Computed values

Compound & Symmetry & Functional & Remark & net moment m per formula unit [μ_B] \\
\hline
Mg3Sn & I4/mmm, No. 139 & r²SCAN & - & 0.00 \\
Sr2ZnCoO4 & Pmc2_1, No. 26 & r2SCAN+U & - & 0.00 \\
Sr4MgSiTe2Se & P63/mmc & r2SCANh & - & 0.00 \\
FeSi22O44(PO4) & P1, No. 1 & r²SCAN & the magnetic order is undecided & 5.00 \\